Calculated properties

r2SCAN+rVV10 run on HfAlOxNy glass (Hf:Al = 90:10, O:N = 55:45) (remark: a learned potential made the glass) finished: average Born dynamical charge of aluminum = 2.88 e, average Born dynamical charge of hafnium = 4.86 e, average Born dynamical charge of nitrogen = -3.24 e, average Born dynamical charge of oxygen = -2.67 e
r2SCAN with HSE06 band edges run on NaYRuH6 in F-43m, Va_H, defect formation energy minimized over growth conditions finished: ΔEf(q = +1) with the Fermi energy at the VBM = -1.04 eV, ΔEf(q = 0) with the Fermi energy at the VBM = 0.83 eV, ΔEf(q = -1) with the Fermi energy at the VBM = 4.07 eV